CoCu<sub>2</sub>Br<sub>4</sub> (I-42m)
functional: r2SCAN+U+rVV10
NN Co–Br separation: 2.42 Å
NN Cu–Br separation: 2.43 Å

Cu<sub>16</sub>La<sub>7</sub>PbO<sub>32</sub> (P1)
functional: hybrid DFT (HSE06)
theoretical density: 6.77 g/cm^3
ΔE vs. competing phases: 31 meV/atom

Si2(CN2)N2 (Aea2), In on C's site
functional: hybrid DFT (HSE06)
remark: further charges may be stable
PL band width W(300 K) for electron capture by the 0 state: 0.68 eV

V<sub>8</sub>N (100)/IrAs<sub>3</sub> (100) interface
functional: r2SCAN+rVV10
remark: this method failed a lab check: work of separation
work per unit area to separate the interface into two free surfaces: 4.45 J m-2

hexagonal gadolinium sesquioxide (P-3m1), zirconium substituting for gadolinium, 1 of 12 replaced
functional: DFT (r2SCAN)
remark: doubtful
total spin magnetic moment of the cell: 76.2 μ_B
largest local spin magnetic moment μ<sub>spin</sub>: 6.727 μ_B

inverse perovskite barium lithium hydride
functional: DFT (r2SCAN)
low-frequency dielectric constant: 13.7

ZrNaCs<sub>2</sub>Cl<sub>6</sub> (Fm-3m)
functional: hybrid DFT (HSE06)
computed min. direct gap: 1.66 eV

Pb<sub>2</sub>SrCs<sub>3</sub>Cl<sub>9</sub> (P-3m1)
functional: r2SCAN+rVV10
V/N: 35.7 Å³ per atom

rock-salt magnesium monoxide, chlorine substituting for oxygen
functional: r2SCAN with HSE06 band edges
remark: further charges may be stable
(0/1+) donor level above the valence band: 6.49 eV
donor ionization energy (0/1+): 0.05 eV

MgTlAsI<sub>6</sub> (P312)
functional: r2SCAN+rVV10
mean Bader atomic volume of thallium: 32.7 Å3
mean Bader atomic volume of magnesium: 6.5 Å3
mean Bader atomic volume of arsenic: 18.5 Å3
mean Bader atomic volume of iodine: 48.6 Å3

FeSbO<sub>2</sub>Br (P2<sub>1</sub>)
functional: r2SCAN+U+rVV10
maximum sphere-projected spin moment: 3.43 μ_B
ΔE (lowest non-altermagnetic order minus lowest altermagnetic order): -11 meV per magnetic atom

Sr<sub>8</sub>SbP<sub>4</sub> (C2/m)
functional: r2SCAN+rVV10
ħω_p: 0.81 eV
root-mean-square Fermi velocity: 3.03 ×10⁵ m/s
interconnect figure of merit ρλ: 238 ×10⁻¹⁶ Ω m²
ω<sub>p</sub>,min: 0.77 eV
largest principal value of ω<sub>p</sub>: 0.88 eV
product of bulk resistivity and mean free path (ρ<sub>0λ</sub>) along the optimal axis: 191 ×10⁻¹⁶ Ω m²

Y<sub>2</sub>O<sub>4</sub> (C2/m)
functional: DFT (r2SCAN)
energy of the self-trapped hole level above the valence band maximum: 2.08 eV
hole self-trapping energy: 0.814 eV

skutterudite cobalt triantimonide, at a pressure of 1.5 GPa
functional: hybrid DFT (HSE06)
computed band gap: 0.70 eV
measured: CoSb3 (skutterudite, Im-3) at ambient pressure: band gap 0.23 eV

Pt<sub>2</sub>KTe<sub>3</sub> (R-3m)
functional: r2SCAN+rVV10
B<sub>0</sub>: 31 GPa

Ni2Pt (P-3m1)
functional: optB86b-vdW
average DOS within approximately ±0.4 eV of the Fermi level: 1.490 states/eV per atom
spin polarization ratio near the Fermi energy: -58.42 %
largest local spin magnetic moment μ<sub>spin</sub>: 0.717 μ_B

alpha-lithium metagallate, at T = 300 K
functional: DFT (r2SCAN)
median velocity of phonons carrying heat along the worst-conducting direction: 3.2 km s⁻¹
median lifetime of phonons carrying heat along the worst-conducting direction: 7.6 ps

SnGeSi<sub>2</sub> (I-42d)
functional: DFT (r2SCAN)
remark: signs depend on the cell's orientation
clamped-ion electro-optic coefficient r<sub>63</sub>: -0.36 pm/V
clamped-ion electro-optic coefficient r<sub>41</sub>: -0.36 pm/V

Ru<sub>3</sub>ZrB<sub>2</sub> (P6/mmm)
functional: DFT (r2SCAN)
L* (CIELAB colour): 77
a* (CIELAB colour): -5
b* (CIELAB color): 1
CIELAB chroma C*: 5

TbLiGe (P-62m)
functional: DFT (r2SCAN)
g(E<sub>F</sub>): 0.037 per eV per atom

Al<sub>14</sub>Ta (P4<sub>2</sub>/mnm)
functional: DFT (r2SCAN)
volume-normalised absorption cross-section of a small spherical particle in water over 400–700 nm: 5.7 μm²/μm³
volume-normalised absorption cross-section of a small spherical particle in water over 700–1350 nm: 1.7 μm²/μm³

Pd3B (Pnma)
functional: DFT (r2SCAN)
frequency-pressure slope of the highest phonon mode: 3.5 cm-1/GPa
Grüneisen parameter γ<sub>i</sub> of the highest-wavenumber mode: 1.23
minimum Grüneisen coefficient of vibrational modes with wavenumbers of at least 50 cm-1: 0.2
modulus of volume elasticity: 189 GPa

NbTlOBr<sub>4</sub> (C2)
functional: r2SCAN+rVV10
B<sub>0</sub>: 21 GPa

SnFeMg<sub>14</sub> (P-6m2)
functional: DFT (r2SCAN)
Fe magnetic moment: 3.19 μ_B

SnCuSbSe<sub>3</sub> (P2<sub>1</sub>/m)
functional: r2SCAN+rVV10
b-axis hole mass m<sub>h</sub>,b: 0.14 mₑ
effective hole mass along a direction tilted 5° from the normal to the b–c plane: 0.49 mₑ
effective hole mass along a direction tilted 5° from the c axis: 1.5 mₑ

MnLuGe<sub>2</sub> (Cmmm)
functional: DFT (r2SCAN)
net magnetic moment μ: 0.00 μB/atom

GaIn<sub>2</sub>ScN<sub>4</sub> (C2/m)
functional: DFT (r2SCAN)
min. optical phonon freq. at Γ (imag. as negative): 90.56 cm⁻¹
mean high-frequency relative permittivity: 8.620
directionally averaged long-wavelength refractive index: 2.936

AlAuSr<sub>2</sub> (Amm2)
functional: hybrid DFT (HSE06)
transverse elastic wave velocity in the polycrystal: 1.594 km s⁻¹
Debye temperature derived from elastic moduli: 166.9 K

Al<sub>2</sub>GaAs<sub>3</sub> (Cc), carbon substituting for arsenic, 4a site, fractional coordinates 0.37, 0.25, 0.63, growth limit where the defect forms most readily
functional: r2SCAN with HSE06 band edges
formation energy for E<sub>F</sub> in the middle of the band gap: 1.05 eV

SnRh<sub>5</sub>Hf<sub>2</sub> (Pbam)
functional: DFT (r2SCAN)
Fermi-level DOS including spin-orbit effects: 0.43 per eV per atom

Ga<sub>2</sub>AgLiTe<sub>4</sub> (I-4)
functional: r2SCAN+rVV10
c<sub>v</sub> at 298 K: 0.247 kJ/(kg K)

Ti<sub>2</sub>Mn<sub>6</sub>Ca<sub>7</sub>SrO<sub>22</sub> (P1)
functional: hybrid DFT (HSE06)
largest sphere-integrated Mn moment magnitude: 3.27 μ_B